First-principles data

ScZrCo [Cm] was studied in r2SCAN, where its average volume per atom equals 19.0 Å3/atom.
YScAu4 intermetallic [P4/mmm] was studied in PBEsol + spin-orbit coupling, where its intraband plasma frequency Ωp equals 4.3 eV, its rms Fermi velocity √⟨v_F²⟩ equals 0.62 ×10⁶ m/s, its DOS at EF summed over both spin channels equals 0.35 per eV per atom, its λep equals 0.19, its electron–phonon transport coupling constant λtr equals 0.20 and its λtr-weighted median phonon energy equals 9.7 meV.
A (110)-oriented surface of scandium hafnium phosphide (ScHfP2) [I41/amd] (5.5 Å thick) was studied in r2SCAN+SOC, where its calculated bandgap energy equals 0.00 eV.
Within r2SCAN, Ni2PdGa2 intermetallic [P4/mbm] is found to have a compression modulus of 168 GPa.
Within r2SCAN, MgZrRh2 intermetallic [P4/mmm] is found to have a reflectance dip wavelength of 410 nm and a reflectance at the dip of 39 %.
Within r2SCAN+rVV10, potassium uranium plutonium sulfide (K2UPuS4) [P2/m] is found to have a formation enthalpy of -1.88 eV per atom.
Within PBEsol+DMFT at 600 K with a fixed double counting, scandium manganese boride (ScMn2B) [Cmcm] (double counting: fixed, bands: pbesol, kelvin: 600) is found to have a magnetic-ion contribution to the states at the poorer edge of the DMFT gap (0 if there is no gap or a wide band sets it) of 0.00 % and an average long-lived magnetic moment of the Mn atoms from DMFT of 1.39 μ_B.
Pt3Ag2 intermetallic [R-3m] was studied in r2SCAN, where its bandwidth of hyperbolic dispersion equals 0.00 eV and its mean imaginary dielectric constant ε₂ due to interband transitions at wavelengths of 800 to 2500 nm equals 41.
zinc nickel sulfide (Zn3NiS5) [Cm] was studied in r2SCAN+rVV10, where its formation enthalpy equals -0.74 eV per atom.
Within r2SCAN, a (100)-oriented surface of ErCu4Au intermetallic [F-43m] (Er termination above 2 Cu and, on the other side, 2 Cu termination above Au) is found to have an average surface energy of 1.68 J m-2 and a mean surface stress (fxx + fyy)/2 (tension positive) of 1.6 N/m.
Sr6MgIn5 intermetallic [Immm] was studied in r2SCAN, where its degree of spin polarisation at the Fermi energy equals -6 %.
VClF [C2/m] was studied in r2SCAN+U+rVV10, where its hole density-of-states effective mass equals 13 m₀, its valence band effective density of states Nv at 300 K equals 1.1e+21 cm^-3 and its splitting between the top valence band and the next same-spin band equals 0.11 eV.